DFT results

- monoclinic C1 Na1 O7 S1 Sb1 (P2₁): r²SCAN mean atoms-in-molecules (AIM) charge on Na 0.92 e, mean atoms-in-molecules (AIM) charge on Sb 2.05 e, mean atoms-in-molecules (AIM) charge on C 2.33 e, mean atoms-in-molecules (AIM) charge on S 4.06 e, mean atoms-in-molecules (AIM) charge on O -1.34 e